## K3Mo2O7 in I4/mmm
r²SCAN+rVV10 results
calculated band gap: 0.00 eV

## chalcopyrite In0.5Ga0.5Sb
HSE06 with spin–orbit coupling results
undoped conductivity over relaxation time (a, 300 K): 0.00045 ×10¹⁸ per Ω m s
undoped conductivity over relaxation time (a, 600 K): 0.051 ×10¹⁸ per Ω m s
undoped conductivity over relaxation time (a, 900 K): 0.30 ×10¹⁸ per Ω m s
undoped conductivity over relaxation time (c, 300 K): 0.00045 ×10¹⁸ per Ω m s
undoped conductivity over relaxation time (c, 600 K): 0.052 ×10¹⁸ per Ω m s
undoped conductivity over relaxation time (c, 900 K): 0.29 ×10¹⁸ per Ω m s